First-principles data

Within the bands' velocities (r2SCAN, with PBEsol's spin-orbit correction), ScSn2 in I41/amd is found to have a plasma frequency ω$_p$ (r²SCAN, with any spin-orbit correction) of 4.21 eV.
Within BEEF-vdW, Ge$_2$Sc$_7$Te$_2$(010) surface in Imm2 (6.9 Å slab) is found to have a mean density of states in a window of roughly ±0.2 eV centred on E$_F$ of 1.317 states/eV per atom.
Within r2SCAN+U+rVV10, manganese(II) bromide (MnBr$_2$) in P$\bar{3}$m1 (at 300 kelvin) is found to have a 50% thermal conductivity accumulation frequency of 48 cm^-1 and a 90% thermal conductivity accumulation frequency of 101 cm^-1.
Within r2SCAN+rVV10, a RuAl (110) (Pm$\bar{3}$m)/LaRu$_2$ (110) (Fd$\bar{3}$m) stack is found to have a work of separation of 4.10 J m-2, a shortest distance across the interface of 2.39 Å and a work function of RuAl minus that of LaRu$_2$ of 1.01 eV.
Within r²SCAN, Ga$_2$La$_5$Sn in I4/mcm is found to have an electric field gradient V$_{zz}$ at Ga of 4.59 ×10²¹ V/m², an asymmetry parameter of the electric field gradient at Ga of 0.71, a size of the Ga NMR quadrupolar coupling C$_Q$ of 19.0 MHz, a highest ν$_{NQR}$(Ga) of 10.3 MHz, an electric field gradient V$_{zz}$ at Sn of -3.42 ×10²¹ V/m² and an asymmetry parameter of the electric field gradient at Sn of 0.00.
AlGa$_3$La$_2$ in Fmmm was studied in r²SCAN, where its ⟨V$_{Bader}$⟩(La) equals 24.5 Å³, its ⟨V$_{Bader}$⟩(Ga) equals 26.6 Å³ and its ⟨V$_{Bader}$⟩(Al) equals 17.0 Å³.
Within r²SCAN, AgPd(SO4)2 in C2/m is found to have a cell volume per atom of 12.9 Å^3/atom.
Within r2SCAN+rVV10, NSnSr$_3$ in Pm$\bar{3}$m is found to have a tin site moment of 0.21 μB.